DFT results

r2SCAN meta-GGA run on VNiSi (P21/m) finished: average atomic basin volume of vanadium from Bader analysis = 10.2 Å3, average atomic basin volume of nickel from Bader analysis = 12.5 Å3, average atomic basin volume of silicon from Bader analysis = 13.8 Å3